WCrNiIr (Pmmm) was studied in r2SCAN + SOC, where its μ_orb of Ni (spins ∥ b) equals 0.023 μB and its orbital contribution to the Cr magnetic moment with spins oriented along the a axis equals -0.027 μB. Within r2SCAN + SOC, tetragonal CrGeNbO6 (P4_2nm) is found to have an orbital moment of Cr for c-axis magnetisation of -0.026 μB and an orbital contribution to the Cr magnetic moment with spins oriented along the a axis of -0.026 μB. tetragonal Y2VZnN (P4/mmm) was studied in r2SCAN + SOC, where its orbital moment of V for c-axis magnetisation equals -0.028 μB and its orbital contribution to the V magnetic moment with spins oriented along the a axis equals -0.023 μB. VNi4Pt (P21/m) was studied in r2SCAN + SOC, where its μ_orb of V (spins ∥ b) equals -0.003 μB.